First-principles data

| Compound | Symmetry | Case | Method | Result |
|---|---|---|---|---|
| Bi5K11O12 | Cm, monoclinic | element: Bi | a learned potential, harmonic, at constant volume, without any electrons' part, on a structure that the potential relaxed and DFT didn't | harmonic heat capacity at 298 K by a learned potential 622 J/(mol K) |
| CuAuCo2N | P4/mmm, tetragonal | - | PBEsol+DMFT | electronic heat capacity coefficient γ 112.40 mJ/(mol K²) |
| ZnAu2Na2 | Immm, orthorhombic | - | r²SCAN | energy above hull 4 meV/atom; cohesive energy 2.43 eV/atom; states at Fermi level 0.29 per eV per atom; unenhanced Sommerfeld coefficient 3.35 mJ/(mol K²); density 7.81 g/cm³; formation energy with spin-orbit coupling -0.336 eV/atom |
| AlCo7Nb3Ti | R3m, rhombohedral | - | PBEsol+DMFT | electronic heat capacity coefficient γ 54.95 mJ/(mol K²) |